According to r2SCAN+rVV10 shifted to the HSE06 gap, K2MgHfTe4 (space group P2/m) has a computed optical absorption onset relative to Eg of 0.03 eV, an absorption threshold for vertical transitions at α = 10 μm⁻¹ of 2.25 eV, a coefficient of direct absorption for 589 nm light of 1.7 per μm and a photovoltaic efficiency limit of a 0.5 μm film from direct optical transitions of 26.4 %.

According to r2SCAN+rVV10, Rb3KLi2Bi2 (space group P3m1) has a computed minimum direct energy gap of 0.44 eV and a computed band gap with SOC of 0.00 eV.

According to DFT (r2SCAN), Nb4ZnC2 (space group P63/mmc) has a calculated density of 7.61 g/cm3, a formation energy ΔEcp relative to the most competing phases of 62 meV/atom, a crystal binding energy relative to isolated atoms of 6.54 eV per atom and a total density of states (TDOS) at EF of 0.37 per eV per atom.

According to hybrid DFT (HSE06), Rh3Al (space group Pm-3m) has an atomic volume of 13.5 Å³/atom.

According to DFT (r2SCAN), Hf6TeO14 (space group P-1) (face: (3 1 -1)) has a weighted surface energy γ̄ (Wulff shape) of 0.88 J/m², a largest {hkl} Wulff area fraction of 49 %, a flatness of the crystal's equilibrium form of 2.24, a Wulff shape elongation of 1.14, a sphericity (Wulff construction) of 0.79 and an E_form (5 nm NP) of -3.273 eV per atom.

At the DFT (r2SCAN) level, MgPdCuSi (space group F-43m) shows a palladium 4d occupation number per atom of 9.5, a centre of gravity of the occupied Pd 4d states with respect to the Fermi energy of -4.01 eV, a copper 3d occupation number per atom of 9.8, a centre of gravity of the occupied Cu 3d states with respect to the Fermi energy of -3.68 eV, a silicon 3p occupation number per atom of 3.6 and a centre of gravity of the occupied Si 3p states with respect to the Fermi energy of -4.01 eV.

According to r2SCAN with HSE06 band edges, Al on Se's site in chalcopyrite CuAlSe2 (space group I-42d) has a FWHM at 300 K of the luminescence from electron capture by a centre of charge +1 of 0.24 eV.

At the hybrid DFT (HSE06) level, RbHSe (space group P21/m) shows a CBM effective mass of 0.35 m_0.